{"formula": "monoclinic Zr₆C₃O₂", "sg": "C2/m", "xc": "r²SCAN", "electrical resistivity due to phonon scattering at 300 K in the direction of highest conductivity, calculated with r²SCAN [uOhm cm]": 23.24}
{"formula": "cubic Cs₂ThCl₆", "sg": "Fm3̄m", "xc": "HSE06", "calculated bandgap [eV]": 6.62}